DFT results

[r2SCAN+DMFT at 600 K] K₅BaNb₆O₁₈ (Immm): magnetic ions' share of the states at the poorer edge of the gap by DMFT, taken as 0 if there is no gap or a wide band sets it = 0.00 %
[PBEsol+DMFT at 600 K with a fixed double counting] Y₁₂Co₆Ge (Im3̄): magnetic ions' share of the states at the poorer edge of the gap by DMFT, taken as 0 if there is no gap or a wide band sets it = 0.00 %
[r2SCAN+DMFT at 600 K with U = 6.9 eV, J = 0.44 eV and a fixed double counting] Co₈Sn (R3̄), u: 6.9, j: 0.44, double counting: fixed, bands: r2scan, kelvin: 600: magnetic ions' share of the states at the poorer edge of the gap by DMFT, taken as 0 if there is no gap or a wide band sets it = 0.00 %
[r2SCAN+DMFT at 600 K with a fixed double counting] Nd₃Lu₃CrSbTe (P6̄), double counting: fixed, bands: r2scan, kelvin: 600 (remark: 4f levels left out): magnetic ions' share of the states at the poorer edge of the gap by DMFT, taken as 0 if there is no gap or a wide band sets it = 0.00 %